At the DFT (r2SCAN) level, TaV₃Mn₄ (#47) shows a distance to the convex hull of 57 meV/atom, a crystal binding energy relative to isolated atoms of 4.50 eV/atom, an electronic DOS g(E_F) of 0.58 per eV per atom, a Sommerfeld constant without mass enhancement of 10.88 mJ/(mol K²), a theoretical density of 8.45 g/cc and a ΔH_f (incl. SOC) of -0.147 eV/atom.

At the PBEsol+DMFT level, TaV2N3 (P31m) shows a γ of 7.596 mJ/(mol K²).

According to r2SCAN+rVV10, LaBiSb2 (P4/mmm) has a distance to the convex hull of 110 meV/atom, a crystal binding energy relative to isolated atoms of 3.76 eV/atom, an electronic DOS g(E_F) of 0.55 per eV per atom, a Sommerfeld constant without mass enhancement of 5.20 mJ/(mol K²), a theoretical density of 8.45 g/cc and a ΔH_f (incl. SOC) of -0.664 eV/atom.

At the DFT (r2SCAN) level, Y₃Mg₃IrCu₂ (#189) shows a distance to the convex hull of 31 meV/atom, a crystal binding energy relative to isolated atoms of 3.94 eV/atom, an electronic DOS g(E_F) of 0.90 per eV per atom, a Sommerfeld constant without mass enhancement of 19.17 mJ/(mol K²), a theoretical density of 5.71 g/cc and a ΔH_f (incl. SOC) of -0.340 eV/atom.

At the r2SCAN+rVV10 level, AgSn₂GeAs₄ (#121) shows a distance to the convex hull of 101 meV/atom, a crystal binding energy relative to isolated atoms of 3.27 eV/atom, an electronic DOS g(E_F) of 0.28 per eV per atom, a Sommerfeld constant without mass enhancement of 5.20 mJ/(mol K²), a theoretical density of 5.54 g/cc and a ΔH_f (incl. SOC) of 0.033 eV/atom.

At the DFT (r2SCAN) level, La₄Pt (#87) shows a distance to the convex hull of 77 meV/atom, a crystal binding energy relative to isolated atoms of 4.77 eV/atom, an electronic DOS g(E_F) of 0.77 per eV per atom, a Sommerfeld constant without mass enhancement of 9.05 mJ/(mol K²), a theoretical density of 7.48 g/cc and a ΔH_f (incl. SOC) of -0.474 eV/atom.

At the DFT (r2SCAN) level, MgSn3 (Pm-3m) shows a distance to the convex hull of 186 meV/atom, a crystal binding energy relative to isolated atoms of 2.78 eV/atom, an electronic DOS g(E_F) of 0.34 per eV per atom, a Sommerfeld constant without mass enhancement of 3.20 mJ/(mol K²), a theoretical density of 6.19 g/cc and a ΔH_f (incl. SOC) of 0.093 eV/atom.

At the r2SCAN+rVV10, quasi-harmonic to first order, at constant pressure, with the electrons' part, if any level, LiAlP₂S₆ (#163) shows a heat capacity at constant pressure at room temperature (r2SCAN) of 210 J/(mol K).

According to DFT (r2SCAN), hR24-tungsten triboride (WB3) (#166) has a lowest zone-center optical phonon frequency (negative if imaginary) of 190.9 cm⁻¹, a direction-averaged CLTE at room temperature of 3.813 ×10⁻⁶ K⁻¹, a macroscopic Grüneisen parameter at room temperature of 1.300, an isobaric heat capacity at room temperature of 58.24 J/(mol K) and a S(298.15 K) of 46.44 J/(mol K).

According to PBEsol+DMFT, HfFeIrIn (F-43m) has a γ of 2.652 mJ/(mol K²).

According to r2SCAN+rVV10, glassy Ga₁₉Ge₂₅Se₄₆Te₁₀ (remark: a learned potential made the glass) has a phonon entropy at room temperature of 4.82 k_B per atom and a zero-point energy of 26.2 meV/atom.

According to DFT (r2SCAN), CuAgAuZn (#216) has a distance to the convex hull of 40 meV/atom, a crystal binding energy relative to isolated atoms of 3.00 eV/atom, an electronic DOS g(E_F) of 0.27 per eV per atom, a Sommerfeld constant without mass enhancement of 2.52 mJ/(mol K²), a theoretical density of 12.07 g/cc and a ΔH_f (incl. SOC) of -0.094 eV/atom.

According to DFT (r2SCAN), Mg₅Au₂In₂ (#64) has a distance to the convex hull of 74 meV/atom, a crystal binding energy relative to isolated atoms of 2.55 eV/atom, an electronic DOS g(E_F) of 0.36 per eV per atom, a Sommerfeld constant without mass enhancement of 7.65 mJ/(mol K²), a theoretical density of 6.26 g/cc and a ΔH_f (incl. SOC) of -0.312 eV/atom.

At the r2SCAN+rVV10 level, Nd₂TeS₂ (#164) shows a phonon entropy at 50 K of 27.0 J/(mol K), a phonon entropy at 100 K of 71.5 J/(mol K), a phonon entropy at 200 K of 139.5 J/(mol K), a phonon entropy at 298 K of 185.0 J/(mol K), a phonon entropy at 600 K of 269.5 J/(mol K) and a phonon entropy at 1000 K of 332.5 J/(mol K).

At the r2SCAN+rVV10 level, glassy Al₀.₆Si₀.₂₂Ti₀.₁₈O₁.₇ (remark: a learned potential made the glass) shows a phonon entropy at room temperature of 1.71 k_B per atom and a zero-point energy of 91.3 meV/atom.

At the DFT (r2SCAN) level, Ti₂MoNi₉ (#123) shows a distance to the convex hull of 91 meV/atom, a crystal binding energy relative to isolated atoms of 4.98 eV/atom, an electronic DOS g(E_F) of 0.64 per eV per atom, a Sommerfeld constant without mass enhancement of 18.0 mJ/(mol K²) and a theoretical density of 8.64 g/cc.